Calculated properties

NbWFe2Co8 (P-4m2) was studied in MACE-MPA-0 (machine-learned potential), where its energy of formation equals -0.01 eV/atom.

Within r²SCAN, TlScO3 (R3c) is found to have an energy of formation of -2.28 eV/atom.

Within HSE, MnFeAuAl3 (I4/mmm) (remark: doubtful: it relaxed to a cell whose proportions differ from the given one's by over 8%) is found to have an energy of formation of -0.15 eV/atom.

Within OFR2, MgSn4Se5 (C2/m) (remark: doubtful: it includes the strain energy of another functional's geometry) is found to have an energy of formation of -0.57 eV/atom.